Simulation summary

- orthorhombic titanium monosilicide (110)/cuprite cuprous oxide (110) junction: r²SCAN+rVV10 (remark: this method failed a lab check: work of separation) work of separation 2.98 J/m²
- ScMnAu4 in P4/mmm: DFT (r2SCAN) volume 18 Å³/atom
- perovskite KCuF3 in I4/mcm: DFT (PBEsol) (remark: without LO-TO splitting) highest zone-center phonon 473 cm-1
- ZrCuKS3 in Cmcm, Zr_Cu, at the defect's most favorable μ limit: r²SCAN with HSE06 band edges formation energy with Fermi level at valence band top (charge +3) -1.28 eV, formation energy with Fermi level at valence band top (charge +1) 0.88 eV
- IrZr in Cmcm: DFT (r2SCAN) percent change of axes for 1 percent of volume (a) 0.38, percent change of axes for 1 percent of volume (b) 0.38, percent change of axes for 1 percent of volume (c) 0.25
- YCu9Ga2 in I41/amd: DFT (r2SCAN) unscreened plasma energy of free electrons 4.38 eV, lowest plasmon 13.25 eV, plasmonic quality −ε1/ε2 at 633 nm 1.2, sunlight absorbed by an opaque piece 25 %, daylight through a 10 nm film 36 %, width of hyperbolic range 0.00 eV
- Au5Ag4Pd in P4/mmm: DFT (r2SCAN) resistivity times mean free path along worst axis 13.7 ×10⁻¹⁶ Ω m²
- InK2P2S7 in C2/m: r²SCAN+rVV10 energy above hull 0.0 meV/atom, cohesive energy 3.60 eV/atom, density 2.62 g/cm³